First-principles data

formula & space group & case & functional & remark & result \\
\hline
BaAgB$_{3}$S$_{6}$ & Cc & - & DFT-r2SCAN & - & NLO coefficient d$_{powder}$ 7.76 pm/V; max. d$_{SHG}$ (all polarizations parallel) 16.1 pm/V; Miller coefficient 0.173 pm/V \\
Nd$_{2}$Zn$_{5}$Sn & Cmcm & - & DFT-r2SCAN & - & ρ$_{a}$(300 K) 34 μΩ·cm; resistivity ρ$_{b}$ at room temperature 130 μΩ·cm; ρ$_{c}$(300 K) 64 μΩ·cm \\
Sc3RhPt2Ga3 & P-62m & - & DFT-r2SCAN & - & avg. Bader vol. (Sc) 10.5 Å³; avg. Bader vol. (Rh) 20.8 Å³; avg. Bader vol. (Pt) 25.5 Å³; avg. Bader vol. (Ga) 16.5 Å³ \\
CsBr$_{3}$ & Pnma & - & r2SCAN+rVV10 & - & formation energy relative to the convex hull 0.0 meV/atom; crystal binding energy relative to isolated atoms 2.41 eV/atom; mass density 4.08 g/cm^3 \\
h-BN-type MgO & - & - & DFT-r2SCAN & - & mean LO phonon frequency ω$_{LO}$ 86 meV \\
Rb$_{2}$SrCuF$_{6}$ & I4/mmm & - & r2SCAN shifted to the HSE06 gap & - & E$_{onset}$ (direct absorption, α = 1/μm) 5.29 eV; theoretical blueshift of the absorption onset from the bandgap 0.70 eV; E$_{onset}$ (direct absorption, α = 10/μm) 6.27 eV; coefficient of direct absorption for 589 nm light 0.00 per μm; ideal PCE at 0.5 μm absorber thickness (direct transitions only) 0.0 % \\
Y3TaO7 & C2221 & W on Ta's site & DD-RSH-CAM & - & trap level E$_{t}$ − E$_{v}$ (0/+) 3.73 eV; trap depth E$_{c}$ − E$_{t}$ (0/+) 2.77 eV; trap level E$_{t}$ − E$_{v}$ (3-/2-) 4.90 eV; trap depth E$_{c}$ − E$_{t}$ (3-/2-) 1.60 eV \\
α-ZnP2 & P43212 & (112) surface & DFT-r2SCAN & - & γ$_{surf}$ 0.86 J/m^2 \\
Ba$_{2}$PdPt$_{3}$Al$_{4}$ & P-4m2 & - & DFT-r2SCAN & - & elastic stiffness constant C$_{11}$ 124 GPa; elastic stiffness constant C$_{12}$ 66.0 GPa; elastic stiffness constant C$_{13}$ 71.9 GPa; elastic stiffness constant C$_{33}$ 100 GPa; elastic stiffness constant C$_{44}$ 33.5 GPa; elastic stiffness constant C$_{66}$ 5.5 GPa \\
Ba$_{3}$Pt$_{2}$ScO$_{9}$ & P-3m1 & - & DFT-r2SCAN & - & NN Pt–O separation 1.97 Å; NN Sc–O separation 2.09 Å; NN Ba–O separation 2.85 Å \\
ZnAs & Pbca & temperature: 300, bands: hse06, carriers: electrons, doping: 19 & AMSET without the carriers' screening of phonons (r2SCAN's bands fitted to HSE06's, with spin-orbit coupling) & - & thermoelectric power from AMSET for 10¹⁹ electrons/cm³ at room temperature -252 μV K⁻¹ \\
monoclinic ZrO$_{2}$ & P2$_{1}$/c & complex formed by an Y substitutional on Zr and a N substitutional on O (Y$_\text{Zr}$–N$_\text{O}$) & DFT-HSE06 & shallow levels aren't counted & q$_{min}$ (most negative stable charge) -2 e \\
Ge$_{3}$N$_{4}$ & P31c & (11-20) slab & DFT-r2SCAN & may be polar & γ$_{surf}$ 2.07 J/m^2 \\
AuSn & I4/mmm & - & DFT-r2SCAN & - & number of electrons in occupied 5d states per Au atom 9.6; normalized first moment of the occupied Au 5d projected density of states about E$_{F}$ -4.79 eV; number of electrons in occupied 5s states per Sn atom 1.7; normalized first moment of the occupied Sn 5s projected density of states about E$_{F}$ -6.95 eV; number of electrons in occupied 5p states per Sn atom 2.5; normalized first moment of the occupied Sn 5p projected density of states about E$_{F}$ -3.42 eV \\
CaAg2 & Imma & - & DFT-r2SCAN & - & D(E$_{F}$) 0.36 per eV per atom \\
Cr$_{4}$GeSe$_{8}$ & F-43m & for T = 300 K & DFT-r2SCAN & - & cubic anharmonic force as a percentage of the harmonic force at classical thermal displacements 18; Γ$_{4ph}$ as a percentage of Γ$_{total}$ for heat-carrying phonons 4; percentage of lattice thermal conductivity from wave-like tunnelling 2 \\
Sr$_{3}$Pd$_{4}$In$_{4}$ & I-43m & - & DFT-r2SCAN & - & electric field gradient (EFG) V$_{zz}$ at strontium nuclei -10.9 ×10²¹ V/m²; electric field gradient asymmetry η at the strontium nucleus 0.00; abs(C$_{Q}$) for Sr 80.3 MHz; highest pure quadrupole resonance frequency of strontium 13.4 MHz; electric field gradient (EFG) V$_{zz}$ at palladium nuclei -2.15 ×10²¹ V/m²; electric field gradient asymmetry η at the palladium nucleus 0.00 \\
Ta$_{2}$MoPd & P4/mmm & (110) slab, 6.9 Å thick layer & DFT-PBEsol & - & workfunction 4.71 eV \\
NbSb2 & C2/m & electrons & r2SCAN+SOC & The undoped crystal's own electrons and holes change the coefficient by 10 μV/K or more up to 10²⁰ per cm³ at 300 K, up to 10²⁰ at 600 K and up to 10²¹ at 900 K, and the second set's often at heavier doping and lower temperature too. Those values hang on the overlap, and on giving electrons and holes the same relaxation time. HSE06 gives these bands no gap & maximum PF/τ at room temperature 7.5 ×10¹⁰ W/(m K² s); maximum PF/τ at 600 K 17 ×10¹⁰ W/(m K² s); maximum PF/τ at 900 K 19 ×10¹⁰ W/(m K² s) \\
Hf$_{5}$MnCo$_{4}$ & P4/mmm & - & DFT-r2SCAN & metallic, and in good metals electrons carry most of the heat & B/G 1.91; speed of sound (longitudinal) 4.61 km s⁻¹; shear sound velocity 2.56 km s⁻¹; average speed of sound 2.85 km s⁻¹; Debye temperature θ$_{D}$ 338 K; minimum lattice thermal conductivity 0.86 W/m·K \\
Ta3Sb(PO4)6 & R3 & holes & HSE06+SOC & The holes are so heavy that they may hop rather than move in bands, which the calculation assumes & maximum PF/τ at room temperature 3.1 ×10¹⁰ W/(m K² s); maximum PF/τ at 600 K 1.8 ×10¹⁰ W/(m K² s); maximum PF/τ at 900 K 1.3 ×10¹⁰ W/(m K² s) \\
N$_{2}$H$_{8}$AtCl & F-43m & - & PET-MAD-S 1.6 (machine-learned potential) & - & cell volume per atom 12.2 Å3/atom \\
YRhIrSi2 & I-4m2 & - & DFT-r2SCAN & - & bulk modulus B$_{0}$ 176 GPa \\
In$_{2}$TeS$_{4}$ & I4/m & for T = 600 K & r2SCAN+rVV10 & - & frequency at 50% cumulative lattice thermal conductivity 36 cm^-1; frequency at 90% cumulative lattice thermal conductivity 93 cm^-1 \\